DFT results

Calculations on Au2 Sc1 Zr1 (P4mm) with r2SCAN meta-GGA yield a unit-cell volume (4 atoms) of 79.59 Å³.

Calculations on ThRhAu (P4/nmm) with r2SCAN meta-GGA yield a cell volume of 126.1 Å³ and a number of formula units Z of 2.

With rev-vdW-DF2, we obtain for B2 In1 N2 P1 (P3m1) a unit cell volume (6 atoms) of 61.74 Å³.

Calculations on Si2 Ti1 V1 (P4/mmm) with DFT-LDA yield a unit-cell volume (4 atoms) of 58.43 Å³.

With DFT (PBE), we obtain for zinc blende CdTe a cell volume V of 286.9 Å³ and a number of atoms in the cell of 8.

With r2SCAN meta-GGA, we obtain for Be1 Cd2 Te3 (P3m1) a unit cell volume (12 atoms) of 371.3 Å³.

Calculations on Ti5 W1 (Cmmm) with DFT-LDA yield a conventional cell volume (Z = 2) of 190.2 Å³.

With rev-vdW-DF2, we obtain for O2 P2 S2 Se1 (C2/c) a unit cell volume of 548.7 Å³ and a number of formula units Z of 4.